Computed values

Formula & Symmetry & Method & Result \\
\hline
Ta3Nb & Cmmm & r2SCAN & volume of the conventional unit cell 145.1 Å³; number of atoms in the cell 8 \\
CuIr$_3$ & Cmmm, orthorhombic & HSE06 & volume of the conventional unit cell 109.0 Å³; number of atoms in the cell 8 \\
Sr$_4$CuO$_5$ & I4/m, tetragonal & MACE-MPA-0 (machine-learned potential) & volume of the conventional unit cell 320.2 Å³; number of formula units Z 2 \\
Mg$_2$GdCu & I4/mmm, tetragonal & PBEsol & volume of the conventional unit cell (8 atoms) 160.6 Å³; volume per atom 20.08 Å³ \\